SrTiO3(100) with a SrRuO3(010) overlayer | r2SCAN+rVV10 (remark: this method failed a lab check: work of separation) | separation work 3.17 J/m^2
silicon monotelluride in Cmc2_1, at 300 K | r2SCAN+rVV10 | median group velocity v_g of the heat carriers in the direction of maximum thermal conductivity 1.8 km/s | median phonon lifetime (heat-carrying modes, κ_max direction) 11 ps
diamond-cubic elemental silicon, B–vacancy pair moving on the Si sublattice, net charge 0, unpaired electrons: 1 | CCSD(T) embedded in RPA+ (remark: The program warned of gap_may_close and lost_moment; The region's orbitals weren't clearly set apart from the rest in both structures, so the two regions may not be alike; The program warned of embedding_orbital_count_uncertain, gap_may_close and lost_moment; this method missed its lab check) | migration energy for three-dimensional diffusion 2.34 eV
AlAuLa in P-6m2 | rSCAN | DOS within ~0.2 eV of E_F 0.810 states/eV per atom | average Fermi velocity 3.531 10⁵ m/s